Simulation summary

crystal  experimental value  functional  bulk resistivity at room temperature [uOhm cm]
WC-type niobium nitride  NbN (cubic, Fm-3m): resistivity 58 μΩ cm  GGA-PBEsol  30